Computed values

Task: estimate the r2SCAN result for Na2Au2PuSe4 (C2/m).
Answer: E_hull 75 meV/atom, cohesive energy (E_coh) 3.48 eV per atom, total DOS at the Fermi energy 0.37 per eV per atom, bare Sommerfeld coefficient 7.92 mJ/(mol K²), mass per unit volume 7.71 g/cm³ and ΔE_f with SOC -0.997 eV per atom